| formula | space group | functional | result |
|---|---|---|---|
| Pb2TeBr2 | Pnma, orthorhombic | HSEsol | conventional cell volume (20 atoms) 643.6 Å³ |
| LiZrSe2 | P-3m1, trigonal | PET-MAD-S 1.6 (machine-learned potential) | unit cell volume (4 atoms) 80.65 Å³ |
| W2MoSi2C5 | P3m1 | HSE12 | volume of the unit cell 116.4 Å³; number of formula units Z 1; volume per atom 11.64 Å³ |
| tantalum(IV) oxide (TaO2) | P63/mmc, hexagonal | r2SCAN+D3(BJ)-ATM | unit cell volume 74.67 Å³; number of formula units Z 2 |
| GaAl2BSb4 | Pmm2, orthorhombic | r2SCAN | volume of the unit cell 210.1 Å³; number of formula units Z 1 |
| Bi12Ir15Sb5S16 | R3, rhombohedral | r2SCAN+rVV10 | unit cell volume (hexagonal axes) 2838 Å³; number of formula units Z 3 |
| YMo2Mn | P-1, triclinic | r2SCAN | unit cell volume (Z = 18) 1398 Å³ |
| antiperovskite La3SnC | - | r2SCAN+rVV10 | conventional cell volume 140.7 Å³; number of atoms in the cell 5 |
| Pt2Co3Ni3 | C2/m, monoclinic | PBEsol | cell volume (16 atoms) 188.6 Å³; volume per atom 11.79 Å³ |
| HfWPtS6 | P3m1, trigonal | r2SCAN+rVV10 | cell volume V 178.3 Å³; number of atoms in the cell 9 |
| Cd3SSeTe | P3m1, trigonal | PBE | unit cell volume (12 atoms) 363.5 Å³; volume per atom 30.29 Å³ |
| C4H2N2NiO5S | P21 | r2SCAN+rVV10 | cell volume (Z = 4) 640.2 Å³; volume per atom 10.67 Å³ |